Simulation summary

CuInZrSe3 [P21/m] was studied in DFT (r2SCAN), where its average Cu Bader charge equals 0.32 e, its average In Bader charge equals 0.69 e, its average Zr Bader charge equals 1.99 e and its average Se Bader charge equals -1.00 e.
C13H9MnNO5 [Imma] was studied in r2SCAN+rVV10, where its average N Bader charge equals -0.74 e, its average H Bader charge equals 0.09 e, its average Mn Bader charge equals 1.63 e, its average C Bader charge equals 0.32 e and its average O Bader charge equals -1.18 e.
Within r2SCAN+rVV10, Ba6PS2I3 [C2/m] is found to have an average Ba Bader charge of 1.30 e, an average P Bader charge of -1.99 e, an average S Bader charge of -1.56 e and an average I Bader charge of -0.89 e.
Mo2GeC [P63/mmc] was studied in DFT (r2SCAN), where its average Mo Bader charge equals 0.99 e, its average Ge Bader charge equals -0.49 e and its average C Bader charge equals -1.49 e.
Within DFT (r2SCAN), MnNi6Ga5 [Cmmm] is found to have an average Mn Bader charge of 0.69 e, an average Ni Bader charge of -0.37 e and an average Ga Bader charge of 0.31 e.
Within DFT (r2SCAN), EuCu2 [Imma] is found to have an average Eu Bader charge of 1.22 e and an average Cu Bader charge of -0.61 e.
Within DFT (r2SCAN), Sc8PSe3S4 [R-3m] is found to have an average Sc Bader charge of 1.62 e, an average P Bader charge of -1.99 e, an average Se Bader charge of -1.45 e and an average S Bader charge of -1.66 e.
Within DFT (r2SCAN), Ca2Co(CN)2 [Ibam] is found to have an average Ca Bader charge of 1.48 e, an average Co Bader charge of 0.40 e, an average C Bader charge of 0.03 e and an average N Bader charge of -1.71 e.